With DFT-r2SCAN, we obtain for As<sub>5</sub>B<sub>4</sub>Sc (R3m, #160) a unit cell volume (hexagonal axes, 30 atoms) of 467.6 Å³ and a volume per atom of 15.59 Å³.
With DFT-r2SCAN, we obtain for Al<sub>3</sub>CuNiPt<sub>3</sub> (I4mm, #107) a unit cell volume (32 atoms) of 447.6 Å³.
With DFT-PBEsol, we obtain for Mn2Pd3Cu (P4/mmm) a unit cell volume of 81.60 Å³ and a number of atoms in the cell of 6.
Calculations on BrCr<sub>3</sub>I<sub>6</sub>Te (P3m1, #156) with r2SCAN+U+rVV10 yield a unit cell volume of 347.7 Å³ and a number of atoms in the cell of 11.
Calculations on LuPd3 (Pm-3m) with optB86b-vdW yield a unit cell volume (Z = 1) of 66.32 Å³.
With DFT-r2SCAN, we obtain for Ge3Sn2Se4Te (R3m) a unit cell volume (hexagonal axes, 30 atoms) of 789.9 Å³.
Calculations on Al<sub>2</sub>LaN<sub>3</sub> (Cmc2<sub>1</sub>, #36) with DFT-r2SCAN yield a unit cell volume of 316.3 Å³ and a number of atoms in the cell of 24.
Calculations on AsIn<sub>2</sub>N (R3m, #160) with DFT-PBE yield a unit cell volume (hexagonal axes) of 533.9 Å³, a number of formula units Z of 6 and a volume per atom of 22.24 Å³.